DFT results

Compound; Symmetry; Case; Method; Remark; Result
C14H11NO; P-1; -; r2SCAN+rVV10; -; volume per atom 9.2 A^3/atom
K4AuI2Cl; P-1; -; PBEsol+D3; -; theoretical band-gap energy 3.07 eV
La8AgAu2; C2/m; -; r2SCAN; metallic, and in good metals electrons carry most of the heat; "bulk/shear modulus ratio 2.31; speed of sound (longitudinal) 2.72 km s⁻¹; transverse sound velocity 1.42 km s⁻¹; Debye sound velocity vD 1.59 km s⁻¹; characteristic Debye temperature Θ 150 K; minimum lattice contribution to the thermal conductivity 0.31 W m-1 K-1"
zinc-blende SiGe; -; Si-site C (C(Si)), ordered alloy; HSE06; C_Si(0) can rearrange into a lower defect; total magnetisation (charge state 0) 0 Bohr magnetons
Y2Zn; I4/mmm; -; r2SCAN; -; "d ln μ/d ln V of the magnetic moment μ -0.37; bulk modulus under hydrostatic loading 52.9 GPa"
Ca3AsCl3; Pm-3m; La on Ca's site, in the growth that favours it most; r2SCAN+rVV10 with HSE06 band edges; further charges may be stable; formation energy with the Fermi level at midgap 0.32 eV
BaLaScZrO6; P21; -; r2SCAN, of the electrons alone, at long wavelengths; -; "birefringence 0.018; RI 2.131"
Cu2CdSiTeS3; Cm; -; r2SCAN; signs depend on the cell's orientation; "electro-optic tensor element r51 -2.82 pm/V; electro-optic tensor element r13 -2.05 pm/V; electro-optic tensor element r11 -1.62 pm/V; electro-optic tensor element r31 -1.19 pm/V; electro-optic tensor element r53 -1.14 pm/V; electro-optic tensor element r33 -0.70 pm/V"
Hf2AuAl3; R-3m; -; r2SCAN; -; "asymmetry parameter of the electric field gradient at Hf 0.00; EFG Vzz (Al) 0.90 ×10²¹ V/m²; asymmetry parameter of the electric field gradient at Al 0.05"
K2BaZn2Se4; C2/m; -; r2SCAN+rVV10; -; "electron occupation of the 4p subshell per selenium atom 5.3; DOS-weighted average of E − E_VBM over occupied Se 4p states -1.72 eV"
Ti2Ta; -; thin (10-11)-oriented layer, ≈9 Å thick, Ti → Zr substitution at the outermost Ti sites; HSE06; -; theoretical band-gap energy 0.00 eV
Ra2AuO3(100) surface; Immm; thickness t = 7.7 Å; r2SCAN; -; N(E) within ~0.2 eV of EF 0.219 states/eV per atom
Ba8Pt3Cu; R-3m; -; r2SCAN+rVV10; -; density of states at the Fermi level 0.69 per eV per atom
BiPd2O4(001) surface; P-1; terminated by half a plane of Pd over BiO; r2SCAN; -; isotropic surface stress f (tensile positive) 1.2 N/m
LaNiCu2; R-3m; -; HSE06; -; "N(E) within ~0.2 eV of EF 0.706 states/eV per atom; mean Fermi speed 3.579 10⁵ m/s"
LaIr2B2; Fddd; -; r2SCAN; -; "mean La Bader volume 20.1 Å3; mean Ir Bader volume 19.6 Å3; mean B Bader volume 8.6 Å3"